First-principles data

## tetragonal ordered Mg0.25Zn0.75Cu in P4/mmm, No. 123
r2SCAN results
σ_abs/V for a small spherical nanoparticle in water at λ = 400–700 nm: 24 μm²/μm³
σ_abs/V for a small spherical nanoparticle in water at λ = 700–1350 nm: 0.62 μm²/μm³